Simulation summary

DFT-r2SCAN predicts that Zr<sub>3</sub>Ir<sub>2</sub>Zn<sub>3</sub> [P-62m] has an imaginary part of the dielectric constant due to interband transitions at 0.5 eV of 91, an imaginary part of the dielectric constant due to interband transitions at 0.75 eV of 81, an imaginary part of the dielectric constant due to interband transitions at 1 eV of 56, an imaginary part of the dielectric constant due to interband transitions at 1.25 eV of 34, an imaginary part of the dielectric constant due to interband transitions at 1.5 eV of 25 and an imaginary part of the dielectric constant due to interband transitions at 2 eV of 19.

DFT-r2SCAN predicts that BaSr<sub>3</sub>Ti<sub>4</sub>O<sub>12</sub> [I4mm] has a percent a-axis strain at 1% volumetric strain of 0.20 and a % change in c per 1% change in cell volume of 0.61.

DFT-r2SCAN gives PdSn<sub>4</sub>/CdZnTe<sub>2</sub> (110) an energy per unit interface area of 0.48 J/m².

DFT-HSE06 gives the S<sub>F</sub> defect in KBi<sub>4</sub>F<sub>13</sub> [I-4] (8g site at (0.12, 0.77, 0.28)) (remark: further charges may be stable) a transition level (3+/-) above E<sub>v</sub> of 2.84 eV and a transition level (3+/-) below E<sub>c</sub> of 3.77 eV.

DFT-r2SCAN predicts that Ba2PtAuZn [P21/m] has a L* value of 72, an a* coordinate in CIELAB color space of 2, a b* of 4 and a C* value in CIELAB color space of 4.

DFT-r2SCAN gives Ca<sub>2</sub>LuRuO<sub>6</sub> [P2<sub>1</sub>/c] a K<sub>0</sub> of 160 GPa.

DFT-HSE06 gives Tl<sub>2</sub>PmP<sub>2</sub>S<sub>7</sub> [C2/m] (remark: 4f levels left out) a calculated direct gap E<sub>g</sub>^dir of 3.04 eV, a bandgap calculated with spin–orbit coupling (SOC) of 2.99 eV and a calculated SOC-corrected minimum direct gap of 3.00 eV.

DFT-r2SCAN predicts that Ba4Ti3O10 [Fmm2] (remark: signs depend on the cell's orientation) has a piezoelectric modulus e<sub>15</sub> of -3.75 C/m2, a piezoelectric modulus e<sub>24</sub> of -0.28 C/m2, a piezoelectric modulus e<sub>31</sub> of -2.43 C/m2, a piezoelectric modulus e<sub>32</sub> of -0.38 C/m2 and a piezoelectric modulus e<sub>33</sub> of -3.61 C/m2.

r2SCAN with HSE06 band edges predicts that the Al<sub>Si</sub> defect in ABW-type RbAlSiO<sub>4</sub> (remark: further charges may be stable) has a number of unpaired spins in charge state 0 of 1 and a number of unpaired spins in charge state -1 of 0.00.

PBEsol+D3 gives the (100) facet of SnTe<sub>3</sub> [P4/nmm] (6.6-Å-thick slab) a work function φ of 4.31 eV.

DFT-r2SCAN predicts that K3Zr(SO4)F5·H2O [P21/c] has a calculated direct gap E<sub>g</sub>^dir of 5.99 eV.

DFT-r2SCAN gives SbO(PO<sub>4</sub>) [Fddd] a splitting of the top two valence bands of 0.00 eV.

DFT-r2SCAN predicts that Cs2AgMgF6 [P4/mmm] has a conduction-band effective mass parallel to the ab plane of 0.45 m0.

r2SCAN+rVV10 predicts that Fr2PtI6 [Fm-3m] has a density-of-states mass of conduction electrons of 0.79 m0, a N<sub>c</sub> at 300 K of 1.8e+19 cm⁻³, a spacing of the two lowest CBs of 1.07 eV, a hole effective mass of 1.2 m0, a DOS effective mass m*<sub>DOS</sub> (holes) of 4.6 m0 and a N<sub>v</sub> at 300 K of 2.5e+20 cm⁻³.

r2SCAN+rVV10 with HSE06 band edges predicts that the Vac<sub>O</sub> defect in V<sub>2</sub>O<sub>3</sub>(SeO<sub>3</sub>)<sub>2</sub> [P2<sub>1</sub>/c] (on the 4e position, fractional coordinates 0.06, 0.54, 0.84) (remark: further charges may be stable) has a zero-phonon line energy E<sub>ZPL</sub> for capture of a hole by the defect with charge 0 of 1.94 eV, a relaxation energy E<sub>rel</sub> (hole capture, initial charge 0) of 1.13 eV, a ⟨ħω⟩ (h⁺ capture, initial q = 0) of 49 meV, a classical barrier ΔE<sub>b</sub> for non-radiative hole capture in the 0 charge state of 0.15 eV, a vertical emission energy for radiative hole capture by the 0 state of 0.81 eV and a full width at half maximum of the emission band at 300 K for hole capture at charge 0 of 0.65 eV.

DFT-PBE gives K<sub>3</sub>Cu<sub>3</sub>Th<sub>2</sub>S<sub>7</sub> [Cmcm] a heat of formation of -1.33 eV atom⁻¹.

r2SCAN+U predicts that Cu<sub>2</sub>MnPaO<sub>6</sub> [P1] has an average volume per atom of 11.7 Å^3/atom.

DFT-r2SCAN gives Tb<sub>2</sub>SnS<sub>5</sub> [Pbam] (600 K) a κ<sub>L</sub> along a of 1.4 W/m·K, a b-axis lattice thermal conductivity of 1.8 W/m·K and a κ<sub>L</sub>,c of 2.4 W/m·K.

HSE06 + spin-orbit coupling predicts that LiMgAuSn [F-43m] has an undoped thermopower S at 300 K with relaxation time inversely proportional to the DOS of 4 μV K⁻¹, an undoped thermopower S at 600 K with relaxation time inversely proportional to the DOS of 9 μV K⁻¹ and an undoped thermopower S at 900 K with relaxation time inversely proportional to the DOS of 15 μV K⁻¹.

r2SCAN+U gives MnW(PO4)2 [P21/m] an energy above the hull (EAH) of 56 meV/atom and a volumetric mass density of 4.85 g/cm^3.

DFT-HSE06 gives neodymium arsenate (NdAsO<sub>4</sub>) [P2<sub>1</sub>/c] (remark: 4f levels left out) a calculated energy gap of 6.23 eV.

r2SCAN, for the best-conducting or the mean polarisation predicts that SrSc<sub>4</sub>O<sub>6</sub> [C2/m] has a lowest plasmon resonance energy (max-conductivity or avg. polarization) of 2.34 eV.

SevenNet-0 (machine-learned potential) predicts that Al<sub>5</sub>Sb<sub>3</sub>As<sub>2</sub> [Cm] (+1.5% (001) biaxial strain) has an average volume per atom of 27.6 Å^3/atom.

DFT-r2SCAN gives La2Au6Si3 [P-62m] a plasma frequency ω<sub>p</sub> of 3.53 eV, a Fermi velocity v<sub>F</sub> (rms) of 4.97 ×10⁵ m/s, a ρλ of 20.5 ×10⁻¹⁶ Ω m², an ω<sub>p</sub>,min of 2.93 eV, an ω<sub>p</sub>,max of 4.50 eV and a ρλ along the most favorable axis of 13.6 ×10⁻¹⁶ Ω m².